compound & symmetry & functional & result \\
\hline
Li$_2$Ca$_2$Si$_5$O$_{13}$ & P-1 & r2SCAN meta-GGA & Froehlich coupling parameter of the electron polaron 2.72; e⁻ polaron binding energy 190 meV; polaron mass for electrons 0.92 mₑ; α$_h$ 16.9; average ħω_LO 67 meV \\
CaWO$_4$(112)/hexagonal CdS(11-20) heterointerface & - & r²SCAN+rVV10 with HSE06 band edges & barrier height for holes going from CaWO$_4$ to CdS -2.02 eV; barrier height for electrons going from CdS to CaWO$_4$ 1.37 eV \\